- β-K$_{2}$Hg$_{3}$Ge$_{2}$S$_{8}$: r2SCAN + SOC S$_{undoped}$(900 K) with DOS scattering -822 uV/K
- monoclinic In$_{3}$AsP$_{2}$ in No. 9: HSE06 + SOC S$_{undoped}$(600 K) with DOS scattering -840 uV/K, S$_{undoped}$(900 K) with DOS scattering -548 uV/K
- tetragonal NbGa$_{3}$ in No. 139: HSE06 + SOC S$_{undoped}$(300 K) with DOS scattering -32 uV/K, S$_{undoped}$(600 K) with DOS scattering -40 uV/K, S$_{undoped}$(900 K) with DOS scattering -36 uV/K
- tetragonal Ag$_{2}$HgGeTe$_{4}$ in No. 82: r2SCAN + SOC (remark: The undoped crystal's own electrons and holes change the coefficient by 10 μV/K or more up to 10¹⁹ per cm³ at 300 K, up to 10¹⁹ at 600 K and up to 10²⁰ at 900 K, and the second set's often at heavier doping and lower temperature too. Those values, of which some even have their sign reversed, hang on the gap, and on giving electrons and holes the same relaxation time. r2SCAN usually makes a gap too narrow. HSE06 gives these bands a gap of 0.33 eV) S$_{undoped}$(300 K) with DOS scattering -42 uV/K, S$_{undoped}$(600 K) with DOS scattering -29 uV/K, S$_{undoped}$(900 K) with DOS scattering -25 uV/K